First-principles data

At the DFT-r2SCAN level, Al₂ZrSc in Pmma shows an average Bader charge of Sc of 1.26 e, an average Bader charge of Zr of 0.82 e and an average Bader charge of Al of -1.04 e.

At the r²SCAN+rVV10 level, PbLi₂GeBr₆ in R3 shows a per-atom electron population of the occupied Br(4p) states of 5.5 and a band center ε_4p − E_VBM of occupied Br states of -2.03 eV.

According to DFT-r2SCAN, Y2Pt3Ge in R-3m has a CIELAB lightness L* of 79, a CIELAB a* of 2, a CIELAB b* of 6 and a chroma (C*ab) of 6.

At the DFT-r2SCAN level, Ta6As5P in P-62m shows a frequency of the lowest Γ-point optical mode (negative values denote imaginary frequencies) of 114.2 cm⁻¹.

According to DFT-r2SCAN, PrSF in P4/nmm (at 600 K) has a median free path of the heat carriers of 12 nm, a median group velocity vg of the heat carriers of 2.8 km/s and a median lifetime of heat-carrying phonons of 3.8 ps.

According to r²SCAN+rVV10, La2Rh3Bi5 in Cmc21 has an average Bader volume per La atom of 22.6 Å^3, an average Bader volume per Rh atom of 21.7 Å^3 and an average Bader volume per Bi atom of 26.7 Å^3.

According to DFT-r2SCAN, Hf₆ON₂ in P3̄1m has a stiffness matrix element C11 of 339 GPa, a stiffness matrix element C12 of 116 GPa, a stiffness matrix element C13 of 110 GPa, a stiffness matrix element C33 of 351 GPa, a stiffness matrix element C44 of 107 GPa and a stiffness matrix element C15 of -12.1 GPa.

At the r²SCAN+rVV10 level, GaLa₄SeS₂ in P2/m shows an E_f of -1.94 eV per atom.